Simulation summary

[BEEF-vdW] hexagonal CuAg in P6_3/mmc, No. 194: lowest optical phonon at the zone centre (negative if imaginary) = 74.83 cm⁻¹
[r2SCAN] monoclinic Cd2Si2As3P in C2, No. 5 (remark: without LO-TO splitting): top optical phonon = 452 cm⁻¹
[PBEsol+DMFT] Sc2Ru3Co in R-3m, -1% uniaxial strain along [0001]: largest lasting moment of a d shell in the paramagnet = 0.373 μB, largest instantaneous moment of a d shell = 1.524 μB, mass enhancement of the quasiparticles = 1.349
[HSE06] tetragonal Sn2Au6Ca in P4/mmm, No. 123: theoretical band gap = 0.00 eV
[r2SCAN] orthorhombic Ga6Fe6Dy in Immm, No. 71: net moment without 4f moments = 13.09 μB per formula unit, magnetisation without 4f moments = 0.83 T, spin polarisation at Fermi level percent without 4f moments = 47
[r2SCAN+rVV10] orthorhombic SrIn2S4 (strontium indium sulfide) in Cccm, No. 66: mean phonon frequency (Sr) = 103 cm-1, mean phonon frequency (In) = 125 cm-1, mean phonon frequency (S) = 233 cm-1
[r2SCAN] triclinic C7H16N2O4S in P-1, No. 2: r2SCAN gap without the coupling = 5.02 eV
[TASK] ZnRuBaP, (100)-cut slab, about 8 Å thick (on the ordered crystal's own axes), with Os for the outermost Ru: density of states within about 0.2 eV of the Fermi level = 0.430 states/eV per atom
[r2SCAN] Y2CuSn2 in C2/m: net spin moment (with spin-orbit coupling) = 0.46 μB per formula unit
[r2SCAN with HSE06 band edges] Si(111)–NiGa interface (remark: this method failed its lab check): electron barrier = 0.57 eV, hole barrier = 0.55 eV
[r2SCAN] orthorhombic Zr2PrF11 in Ibam, No. 72: highest phonon frequency = 649 cm-1, highest longitudinal phonon frequency at gamma = 648 cm-1, mean phonon frequency = 272 cm-1, Debye temperature of the mean phonon frequency = 521 K, widest phonon gap = 73 cm-1, zero point energy = 50.5 meV/atom
[SevenNet-0+D3(BJ) (machine-learned potential)] monoclinic Te3SeO8 in Pm, No. 6 (remark: doubtful: it relaxed to a cell whose proportions differ from the given one's by over 8%): highest zone-centre vibration of the computed cell = 794.2 cm⁻¹, energy of mixing from SeO2 and TeO2 in the Pmc21 structure = 6.568 meV/atom